Calculated properties

yttrium scandium antimonide YScSb (P4/nmm), (001)-oriented surface, Y-terminated, with Sb beneath / DFT-r2SCAN / surface energy σ: 0.8 J m⁻²
MgMnB24C4 (Imm2), (101)-oriented surface / DFT-r2SCAN (remark: may be polar) / surface energy σ: 2.5 J m⁻²
actinium nickel nitride Ac2NiN (Cmcm), (111)-oriented surface, NSP calculation / DFT-r2SCAN / surface energy σ: 0.7 J m⁻²
indium gallium telluride InGaTe3 (Cc), (110)-oriented surface / r2SCAN+rVV10 (remark: may be polar) / surface energy σ: 0.4 J m⁻²
InAsSe (Pnma), (101)-oriented surface / r2SCAN+rVV10 / surface energy σ: 0.6 J m⁻²